DFT results

(011) C8H7NdO9 surface [P-1], terminated by H over a half-occupied layer of H and O
functional: r2SCAN+rVV10
remark: 4f levels left out
half the trace of the surface stress tensor (tensile positive): 0.1 N/m

(121) ordered Ta0.2Nb0.8 surface [I4/m], terminated by TaNb4 over TaNb4
functional: r²SCAN
half the trace of the surface stress tensor (tensile positive): 2.3 N/m

(100) fcc Cs surface, terminated by a half-occupied layer of Cs over Cs
functional: r²SCAN
half the trace of the surface stress tensor (tensile positive): 0.0 N/m

(0001) Zr3C2N surface [P-3m1], terminated by a half-occupied layer of N over Zr
functional: r²SCAN
half the trace of the surface stress tensor (tensile positive): -2.3 N/m

(111) Nb3Te surface [Pm-3n], terminated by a half-occupied layer of Te over 3 Nb
functional: r²SCAN
half the trace of the surface stress tensor (tensile positive): 1.8 N/m

(001) Sr2RhO4 surface [I4_1/acd], terminated by O over Sr
functional: r²SCAN
half the trace of the surface stress tensor (tensile positive): 1.7 N/m

(121) Nb5Mn4P4 surface [I4/m], terminated by Mn over P and Mn
functional: r²SCAN
half the trace of the surface stress tensor (tensile positive): 1.4 N/m

(001) rutile TaO2 surface [P4_2/mnm], terminated by TaO2 over TaO2
functional: r²SCAN
half the trace of the surface stress tensor (tensile positive): 2.2 N/m

Mg3HgSe4 [Pmn21], (110) surface, ending in HgSe over MgSe
functional: r2SCAN+rVV10
half the trace of the surface stress tensor (tensile positive): 0.0 N/m

(11-20) CuPt-ordered In0.5Ga0.5P surface [R3m], terminated by InGaP2 over InGaP2
functional: r²SCAN
half the trace of the surface stress tensor (tensile positive): 0.6 N/m

(100) cubic Laves phase UAl2 surface, terminated by a half-occupied layer of U over 2 Al
functional: r²SCAN
half the trace of the surface stress tensor (tensile positive): 1.0 N/m

(001) SrIr2Ge2 surface [I4/mmm], terminated by a half-occupied layer of Sr over Ge
functional: r²SCAN
half the trace of the surface stress tensor (tensile positive): 1.1 N/m